At the DFT (r2SCAN) level, MgZnMo2O8 [P2] shows an atomic volume of 10.9 A^3/atom.

At the DFT (r2SCAN) level, Fe2NiPtN [P4/mmm] shows a Fe atomic magnetic moment μ(Fe) of 2.78 μ_B, a Ni atomic magnetic moment μ(Ni) of 0.35 μ_B, a Pt atomic magnetic moment μ(Pt) of 0.44 μ_B and a N atomic magnetic moment μ(N) of 0.04 μ_B.

According to DFT (r2SCAN), ScMg3Zn8 [R3m] has a resistivity × MFP, worst axis of 18.4 ×10⁻¹⁶ Ω m².

At the r2SCAN+rVV10 level, Ca2Sc2O5 [Cmcm, No. 63] shows a B0 of 151 GPa.

According to DFT (r2SCAN), CsCl-type TiBe (remark: metallic, and in good metals electrons carry most of the heat) has a κel at 300 K from the Wiedemann–Franz relation of 33 W/(m K), a Pugh's ratio B/G of 1.57, a speed of sound (longitudinal) of 8.00 km/s, a transverse sound velocity of 4.69 km/s, an average elastic wave velocity vm of 5.20 km/s, a Debye characteristic temperature of 667 K and a κ_min of 1.8 W/(m K).

At the r2SCAN+rVV10 level, Cu15Si4(100) on a cubic TaN(100) substrate shows a work of separation of 2.17 J m-2, a shortest nearest-neighbour distance across the interface of 2.04 Å and a contact potential difference of 1.67 eV.

At the r2SCAN with spin–orbit coupling level, Ba2LuRuO6 [Fm-3m, No. 225] shows an orbital contribution to the O magnetic moment with spins oriented along the c axis of 0.003 μ_B and a μ_orb of O (spins ∥ a) of 0.003 μ_B.

According to DFT (r2SCAN), GdFe4P12 [Im-3] has a real part of the dielectric function at 633 nm of 23 and an absorptive part ε2 of the complex permittivity for 633 nm light of 10.

According to DFT (r2SCAN), YPt2 on O-terminated diamond(110) has an interface energy E_int of 0.04 J m-2.

At the r2SCAN+rVV10 level, Rb2Cd2PdCl8 [C2/m, No. 12] shows an energy above hull (E_hull) of 35 meV per atom, a cohesive energy of 3.02 eV/atom and a density of 3.90 g/cc.

According to r2SCAN+rVV10, Hg2SO4 [P2/c] has a mh* (4° from a) of 0.32 m₀, a hole effective mass at 4° from the c* axis of 0.72 m₀ and a b-axis hole mass mh,b of 1.1 m₀.

At the DFT (r2SCAN) level, BaGaTeO6 [P-31c] (remark: metallic, and in good metals electrons carry most of the heat) shows a Pugh's ratio B/G of 2.88, a speed of sound (longitudinal) of 4.99 km/s, a transverse sound velocity of 2.43 km/s, an average elastic wave velocity vm of 2.73 km/s, a Debye characteristic temperature of 329 K and a κ_min of 0.90 W/(m K).